First-principles data

crystal & symmetry & case & functional & result \\
\hline
AlB2-type vanadium diboride & No. 191 & - & LDA (VWN) & density of states within about 0.2 eV of the Fermi level 0.410 states/eV per atom; mean Fermi velocity 4.871 10⁵ m/s \\
Ag2FeLa5 & - & thin (010)-oriented layer, around 12 Å in thickness, indices relative to the ordered structure's axes, outermost La exchanged for Ce & HSE12s & calculated band gap 0.00 eV \\